DFT results

r2SCAN+rVV10 predicts that TiBi$_{4}$ intermetallic (P4/mcc) has a DOS at E$_{F}$ of 0.68 per eV per atom.
HSE06 predicts that monoclinic aluminum niobate has a net magnetization of 0.0 μB per atom.
r2SCAN gives Li2InNpO6 (R3) an energy separation to the next conduction band of 0.51 eV, a hole eff. mass of 1.8 mₑ, a density of states effective mass of holes of 5.2 mₑ, an effective density of states in the valence band at 300 K of 3e+20 per cm³ and a ΔE(VB1–VB2) of 0.27 eV.
r2SCAN predicts that Co2AuTe4 (Fd-3m) has a Te quadrupolar asymmetry parameter η$_{Q}$ of 0.00.
r2SCAN predicts that the (110) surface of lanthanum indium boride (La$_{3}$InB) (Pm$\bar{3}$m) (top layer half a layer of La, then LaInB) has a mean tensile surface stress (τ$_{11}$ + τ$_{22}$)/2 of 0.8 N/m.
r2SCAN gives the (111) surface of Ni2Zn3Ge (Fd-3m) (ending in half a plane of Ge over 3 Zn) a surface energy per unit area of 1.5 J/m².
r2SCAN+U+rVV10 gives a TlNi$_{2}$GeO$_{7}$As(0001) slab (R$\bar{3}$) a surface energy per unit area of 0.1 J/m².
LDA gives Cr$_{2}$CN (C2/m) ((2+2) SL) a calculated energy band gap of 0.0 eV.
r2SCAN+rVV10 gives Cu2MgSnTe4 (I-42m) a r2SCAN-BTE phonon thermal conductivity at 300 K, maximised over all directions of 6.43 W m-1 K-1.
r2SCAN+rVV10 predicts that Sn$_{2}$Mg$_{2}$As$_{3}$P (C2) (for T = 600 K) has a cubic anharmonic force as a percentage of the harmonic force at classical thermal displacements of 26, a Γ$_{4ph}$ as a percentage of Γ$_{total}$ for heat-carrying phonons of 17 and a percent of lattice heat conduction due to interband phonon tunneling of 2.
r2SCAN gives HfTi$_{2}$Pd$_{9}$ intermetallic (P4/mmm) a mean Bader charge on hafnium atoms of 1.85 e, a mean Bader charge on titanium atoms of 1.57 e and a mean Bader charge on palladium atoms of -0.55 e.
HSE06 predicts that calcium indium gallium oxide (CaInGaO$_{4}$) (Cmcm) has an electronic contribution to the dielectric constant of 3.44, an index of refraction of 1.86, a birefringence δ of 0.124, a below-bandgap Fresnel reflectance of 0.090 and an electronic part of the polarisability (α$_{el}$) of 10.3 Å³ per formula unit.
r2SCAN+U, an upper bound gives bismuth cadmium manganese oxide (Bi$_{2}$CdMnO$_{6}$) (R3) a stabilisation energy of the polar phase relative to the non-polar reference of -24.5 meV per atom and an energy barrier for polarization reversal of 90.3 meV per atom.
r2SCAN predicts that Na$_{2}$HgPb intermetallic (F$\bar{4}$3m) has a density of states at the Fermi level with spin-orbit coupling of 0.11 per eV per atom.
PBEsol+DMFT gives RhCo$_{5}$Ir$_{3}$ intermetallic (Imm2) a long-time d-shell moment in the paramagnet (maximum over sites) of 0.429 μ_B, a highest instantaneous on-site magnetic moment of the d electrons of 1.555 μ_B and a quasiparticle mass enhancement of 1.508.
r2SCAN gives YTaPt6 (P4/mmm) a B$_{0}$ of 225 GPa.
MACE-MPA-0 (machine-learned potential) predicts that Pd$_{10}$ZnIn intermetallic (C2/m) has a minimum optical phonon frequency ω$_{min}$ at the Γ point (imaginary modes negative) of 81.71 cm⁻¹.
WC gives D022 VNi3 (I4/mmm) (+2.25% shear strain between [100] and [001]) a density of electronic states g(E) within roughly 0.2 eV on either side of the Fermi level of 0.671 states/eV per atom and an average Fermi velocity of 2.709 10⁵ m/s.
r2SCAN+U predicts that Al$_{4}$Ni$_{13}$Sb$_{2}$Si$_{2}$O$_{28}$ (C2/m) has a magnitude of C$_{Q}$(Sb) of 83.9 MHz, a maximum antimony nuclear quadrupole resonance (NQR) frequency of 22.7 MHz, a V$_{zz}$(Si) of 0.93 ×10²¹ V/m² and a Si quadrupolar asymmetry parameter η$_{Q}$ of 0.15.
r2SCAN gives nickel chromium sulfide (NiCr$_{5}$S$_{8}$) (P2/m) an rms atomic displacement of nickel per Cartesian direction at 298 K of 0.093 Å, an rms atomic displacement of chromium per Cartesian direction at 298 K of 0.073 Å and an rms atomic displacement of sulfur per Cartesian direction at 298 K of 0.076 Å.
r2SCAN predicts that barium iridium oxide (Ba$_{2}$IrO$_{5}$) (Pnma) has an antiferromagnetic ordering temperature of 77 K, a magnetic ordering temperature in the mean-field approximation of 166 K, a Curie–Weiss temperature of -261 K, a bandwidth of the spin-wave dispersion of 33 meV, a speed of the fastest magnons of 17 km s⁻¹ and a velocity of the slowest spin waves of 3.0 km s⁻¹.
r2SCAN gives Lu$_{2}$C$_{3}$N$_{6}$ (C2/m) a θ$_{D}$^el of 429.2 K.
r2SCAN+rVV10 gives Tl$_{2}$CsBr$_{2}$Cl (I4/mmm) a m$_{e}$* (∥ ab) of 0.37 mₑ and an electron effective mass along c of 12 mₑ.
r2SCAN predicts that Y$_{2}$PdAu$_{3}$Ga$_{4}$ intermetallic (P$\bar{4}$m2) has an unscreened free-electron (Drude) plasma energy of 5.24 eV, a lowest unscreened intraband plasma energy over electric-field directions of 4.53 eV, a lowest plasmon energy of 13.32 eV, a LSPR quality factor −ε′/ε″ (λ = 633 nm) of 0.43, a fraction of incident sunlight absorbed by an opaque specimen of 36 % and a daylight transmission at 10 nm thickness of 34 %.
optPBE-vdW predicts that Au2N2C2SO (Pm) has a minimum optical phonon frequency ω$_{min}$ at the Γ point (imaginary modes negative) of 44.47 cm⁻¹.
r2SCAN predicts that Sr$_{3}$Zn$_{4}$Sn$_{4}$ intermetallic (Immm) has a ρ of 5.70 g/cm^3.
HSE06 gives indium lead antimonide (InPbSb) (P6$_{3}$mc) ((0001) in-plane biaxial strain of +3%, no out-of-plane cell relaxation) (remark: doubtful) a density of electronic states g(E) within roughly 0.2 eV on either side of the Fermi level of 0.253 states/eV per atom.
linear response in r2SCAN predicts that NbMo2C2 (R-3m) (spin-orbit: if heavy) has a λ$_{e}$-ph of 0.79.
HSE06 gives the (110) surface of lutetium copper oxide (LuCu$_{2}$O$_{4}$) (I4$_{1}$/a) (top layer O, then Lu, from the bulk band edges) a surface electron affinity χ of 4.8 eV.
r2SCAN predicts that a neutral antimony-on-osmium antisite in barium osmium antimonide (BaOs$_{4}$Sb$_{12}$) (Im$\bar{3}$) (34-atom simulation cell) has a density of electronic states g(E) within roughly 0.4 eV on either side of the Fermi level of 0.245 states/eV per atom.
HSE06 + spin-orbit coupling predicts that n-type carriers in barium platinum arsenide (BaPt$_{4}$As$_{6}$) (C2/c) has a Seebeck coefficient (1e+18 cm⁻³ doping, 600 K) of -490 μV/K, a Seebeck coefficient (1e+19 cm⁻³ doping, 600 K) of -301 μV/K, a Seebeck coefficient (1e+20 cm⁻³ doping, 600 K) of -129 μV/K and a Seebeck coefficient (1e+21 cm⁻³ doping, 600 K) of -44 μV/K.
r2SCAN+rVV10 predicts that cobalt chromium sulfide (CoCrS$_{2}$) (P$\bar{4}$m2) (for T = 600 K) has a median mean free path (MFP) of heat-conducting phonons of 48 nm, a median group velocity v$_{g}$ of the heat carriers of 3.5 km s⁻¹ and a τ$_{median}$ of heat-conducting phonons of 16 ps.